Simulation summary

Compound & Symmetry & Functional & Remark & Total magnetic moment [μB per formula unit] \\
\hline
ScNi$_4$Rh & F-43m, cubic & GGA-PBEsol & - & 1.67 \\
Li$_3$CuS$_8$ & Pc, monoclinic & r²SCAN & - & 0.00 \\
PdCo$_2$F$_6$ & Cmce, orthorhombic & PBE+U & - & 0.00 \\
RhPO$_4$ & Imma, orthorhombic & r²SCAN & - & 0.00 \\
TbNiGe & Pnma & r²SCAN & 4f moments left out & 0.00 \\
MnCu2Zn6 & C2/m & HSE & not the ground state & 4.02 \\
MnFeGe & P-3m1, trigonal & GGA-PBE & - & 1.08 \\
CoPdPt & R3m, rhombohedral & r²SCAN & - & 2.78 \\
Fe$_7$Si$_2$O$_{12}$ & C2/c, monoclinic & LAK & - & 30.00 \\
La4Ni3B6 & R-3m & GGA-PBE & - & 0.00 \\
Nb3Te4 & P63/m & r²SCAN & - & 0.00 \\
Ba(OH)I & P63mc & HSE06+D3 & - & 0.00 \\
CuMo2O6 & P-1 & r²SCAN+U & - & 0.00 \\
L10 MnGa & - & AM05 & other calculations of this phase find no net moment & 2.50 \\
BaRhCoSb$_2$ & I-4m2, tetragonal & TASK & another spin order may be lower & 1.92 \\
Pb$_2$InNbO$_6$ & P2$_1$/c, monoclinic & r²SCAN & - & 0.00 \\
V3Pd13 & Amm2 & r²SCAN & - & 0.00 \\
Nb$_4$PTe$_4$ & Pbam, orthorhombic & r²SCAN+rVV10 & - & 0.00 \\
Co4NiCu & P3m1 & DFT-LDA & another spin order may be lower & 6.89 \\
BaCaO₂ & Pnma & r²SCAN0 & - & 0.00 \\
MgGa2SiP4 & Pmn21 & r²SCAN & - & 0.00 \\
YSc2UO6 & Pmc21 & r²SCAN+U & - & 0.00 \\
HfIrSb & Pnma, orthorhombic & rev-vdW-DF2 & - & 0.00 \\
Ta$_2$CrSe$_6$ & C2/m, monoclinic & rVV10 & - & 2.46 \\